1. monoclinic Cu2TeS3 (Cc): r²SCAN+rVV10 net magnetization 0.00 Bohr magnetons per atom
2. SeO2 (P63/m): r²SCAN+rVV10 net magnetization 0.00 Bohr magnetons per atom
3. monoclinic TcBaTeO6 (P2/c): DFT (r2SCAN) net magnetization 0.00 Bohr magnetons per atom
4. tetragonal Bi3Ac2LaTe2 (I4/mmm): DFT (r2SCAN) net magnetization 0.00 Bohr magnetons per atom